Simulation summary

According to HSE06 with spin–orbit coupling, holes in tetragonal NbP (I4$_1$md) has a highest power factor normalised by the relaxation time at 300 K of 14 ×10¹⁰ W/(m K² s), a highest power factor normalised by the relaxation time at 600 K of 34 ×10¹⁰ W/(m K² s) and a highest power factor normalised by the relaxation time at 900 K of 45 ×10¹⁰ W/(m K² s).